Simulation summary

Within r2SCAN+rVV10, Li2HgBr4 (I-4) is found to have a volume of the unit cell (Z = 2) of 391.7 Å³ and a volume per atom of 27.98 Å³.
Within r2SCAN+U+rVV10, CaMn2O4 (Cmcm, #63) is found to have a volume of the unit cell (Z = 4) of 296.2 Å³.
Within DFT (PBEsol), Sc4YN5 (R-3m, #166) is found to have a volume of the unit cell (hexagonal axes) of 353.7 Å³, a number of formula units Z of 3 and a volume per atom of 11.79 Å³.
In3GaS4 (I-42m, #121) was studied in MACE-MPA-0 (machine-learned potential), where its volume of the unit cell equals 417.1 Å³, its number of formula units Z equals 2 and its volume per atom equals 26.07 Å³.
Within LAK, NiCu2Al (P4/mmm, #123) is found to have a volume of the unit cell (4 atoms) of 48.64 Å³ and a volume per atom of 12.16 Å³.
Within r2SCAN meta-GGA, Ag2GeSeS2 (Cmc21, #36) is found to have a volume of the unit cell of 565.2 Å³ and a number of atoms in the cell of 24.
Within r2SCAN meta-GGA, SrCu2 (P6/mmm) is found to have a volume of the unit cell (Z = 1) of 66.20 Å³.
Within r2SCAN meta-GGA, In2AlB2N5 (Cm, #8) is found to have a volume of the unit cell (Z = 2) of 201.0 Å³ and a volume per atom of 10.05 Å³.
Within r2SCAN meta-GGA, CaGd3LuSi3O13 (P63) is found to have a volume of the unit cell (42 atoms) of 522.5 Å³.
Within SevenNet-0 (machine-learned potential), Ba2SrSb2 (P-3m1, #164) is found to have a volume of the unit cell (Z = 1) of 220.0 Å³.
HfMo7 (P4/mmm, #123) was studied in r2SCAN meta-GGA, where its volume of the unit cell equals 129.5 Å³ and its number of formula units Z equals 1.
TiGeO4 (I-4, #82) was studied in HSE06 hybrid DFT, where its volume of the unit cell equals 257.1 Å³ and its number of formula units Z equals 2.